With r2SCAN, we obtain for Ru3Al2B2 in Cmmm, orthorhombic an E_f of -0.5 eV per atom.

With r2SCAN, we obtain for Ca2Zn3SSe4 in R3m, rhombohedral an E_f of -1.2 eV per atom.

Calculations on Mn2Fe2Co in R-3m with PBEsol yield an E_f of 0.0 eV per atom.

With r2SCAN, we obtain for LiAl4O5(OH)3 in R3m, rhombohedral an E_f of -2.6 eV per atom.

Calculations on LiBa2CoH6 in P-3m1, trigonal with r2SCAN yield an E_f of -0.5 eV per atom.

Calculations on BeCdSn2As4 in I-4, tetragonal with r2SCAN yield an E_f of -0.2 eV per atom.

With r2SCAN, we obtain for MgZrNi2 in Amm2, orthorhombic an E_f of -0.2 eV per atom.

With r2SCAN, we obtain for Ni7GeAs2 in I4/mmm, tetragonal an E_f of -0.2 eV per atom.